Li1 O5 Si1 Ta1 in P21/c, #14 by r2SCAN meta-GGA => effective mass of holes normal to the (100) plane 1.7 m_0, hole effective mass along the c axis 4.2 m_0, hole effective mass along b 6.4 m_0
Hf1 K3 Sc3 Se8 in R-3m, #166 by r2SCAN+rVV10 => mh* (ab plane) 0.38 m_0, hole effective mass along the c axis 7.6 m_0
Rh1 Si1 Te3 in R-3, #148 by r2SCAN+rVV10 => mh* (ab plane) 1.6 m_0, hole effective mass along the c axis 1.0 m_0
Cr1 Mo2 O6 V1 in R3, #146 by r2SCAN+U => mh* (ab plane) 7.0 m_0, hole effective mass along the c axis 5.8 m_0
tetragonal LaOCl in P4/nmm, #129 by r2SCAN meta-GGA => mh* (ab plane) 1.8 m_0, hole effective mass along the c axis 3.4 m_0
O4 Rb1 Sb1 Tl2 in Cm, #8 by r2SCAN meta-GGA => hole effective mass at 6° from the a* axis 1.0 m_0, hole effective mass along b 3.7 m_0, effective mass of holes at 6° to the c-axis 8.0 m_0
C3H8S2 in P21/c, #14 by r2SCAN+rVV10 => hole effective mass at 12° from [10−1] 1.7 m_0, hole effective mass at 4° from [101] 4.7 m_0, hole effective mass along b 14 m_0
Br3 Tl1 in C2/m, #12 by r2SCAN+rVV10 => hole effective mass at 10 degrees from the direction perpendicular to the ab plane 1.4 m_0, hole effective mass at 10° from the a axis 3.4 m_0, hole effective mass along b 3.7 m_0
Al2 Cl8 Rb1 Tl1 in R-3, #148 by r2SCAN+rVV10 => mh* (ab plane) 3.5 m_0, hole effective mass along the c axis 34 m_0
Al2 Bi1 S4 in P4/nnc, #126 by r2SCAN meta-GGA => mh* (ab plane) 2.0 m_0, hole effective mass along the c axis 0.76 m_0
N6 W1 Zr3 in Cmc21, #36 by r2SCAN meta-GGA => hole effective mass along the c axis 0.87 m_0, effective mass of holes in the a direction 5.5 m_0, hole effective mass along b 8.8 m_0
Ge2 Na2 Se6 Zn1 in I4/mcm, #140 by r2SCAN+rVV10 => mh* (ab plane) 0.73 m_0, hole effective mass along the c axis 1.1 m_0
Li1 Nb1 O6 Y2 in P21/c, #14 by r2SCAN meta-GGA => hole effective mass at 7 degrees from the direction perpendicular to the ab plane 2.9 m_0, hole effective mass along b 3.9 m_0, hole effective mass at 7° from the a axis 9.3 m_0
Ba2 Bi2 Sr1 in Cmc21, #36 by r2SCAN+rVV10 => hole effective mass along the c axis 0.50 m_0, effective mass of holes in the a direction 0.64 m_0, hole effective mass along b 2.1 m_0
Ba4Mn3HfO12 in R-3m by r2SCAN+U => mh* (ab plane) 2.6 m_0, hole effective mass along the c axis 4.1 m_0
Ba1 H2 O14 P4 Si1 in P-1, #2 by r2SCAN meta-GGA => hole effective mass at 16° from [111] 4.5 m_0, hole effective mass at 13° from [11−1] 7.7 m_0, hole effective mass at 15° from [1−10] 33 m_0
Al1 Cu2 La1 S4 in I222, #23 by r2SCAN meta-GGA => hole effective mass along b 0.36 m_0, effective mass of holes in the a direction 0.53 m_0, hole effective mass along the c axis 0.60 m_0
RbGaCl3 in P21/c by r2SCAN+rVV10 => hole effective mass at 5° from [10−1] 8.1 m_0, hole effective mass at 26° from the a* axis 10 m_0, hole effective mass along b 14 m_0
Ba4FeRe2O12 in C2/m by r2SCAN+U => hole effective mass along b 29 m_0
Ag1 Li1 Te3 U1 in Cmcm, #63 by r2SCAN+rVV10 => hole effective mass along the c axis 0.93 m_0, effective mass of holes in the a direction 6.8 m_0, hole effective mass along b 20 m_0
Br2 Cl1 Rb1 Sr1 in Cmcm, #63 by r2SCAN+rVV10 => hole effective mass along the c axis 2.1 m_0, hole effective mass along b 4.3 m_0, effective mass of holes in the a direction 4.5 m_0
F10 Sb2 Sr1 in Cc, #9 by r2SCAN+rVV10 => hole effective mass along b 3.0 m_0
Cs3CuMn2Cl9 in C2/m by r2SCAN+U+rVV10 => hole effective mass at 2° from [10−1] 0.78 m_0, hole effective mass at 18° from [101] 3.2 m_0, hole effective mass along b 4.9 m_0